First-principles data

1. monoclinic In24MoAs7Te24 (Cm), element: Mo: a learned potential, harmonic, at constant volume, without any electrons' part, on a structure that the potential relaxed and DFT didn't constant-volume heat capacity C_V at 298 K (MLIP, harmonic approximation) 1350 J/(mol K)